DFT results

Rb4Bi5Te10 (space group R-3m); r²SCAN (remark: the magnetic order is undecided); largest atom-resolved magnetic moment: 0.14 Bohr magnetons; saturation magnetization: 0.01 T; magnitude of the spin polarisation P at the Fermi energy: 26 %; magnetic energy difference ΔE = E_other − EFM (lowest-energy other order): 0.0 meV per magnetic atom
RbMnCl4 (space group Amm2); r2SCAN+U+rVV10; magnetic moment per atom: 0.67 Bohr magnetons per atom
TaO2(ClO2) (space group C2/m); r²SCAN; high-frequency dielectric constant: 4.05
CdGaAlTe4 (space group I-4); r2SCAN+rVV10; magnetic moment per atom: 0.00 Bohr magnetons per atom
LuFeGa5 (space group P4/mmm); r²SCAN; mass density: 8.18 g/cm3; ΔE vs. competing phases: -15 meV per atom; atomisation energy per atom: 3.67 eV atom⁻¹; density of states at the Fermi level: 0.25 per eV per atom
Cs3RhO3 (space group P-1); r²SCAN; mass density: 5.49 g/cm3; atomisation energy per atom: 3.50 eV atom⁻¹
Ti6Nb4Al3Sn3 (space group P-62m); r²SCAN; magnetic moment per atom: 0.00 Bohr magnetons per atom
TlCuHfTe3 (space group Cmcm); r2SCAN+rVV10; mass density: 8.28 g/cm3; ΔE vs. competing phases: -6 meV per atom; atomisation energy per atom: 4.07 eV atom⁻¹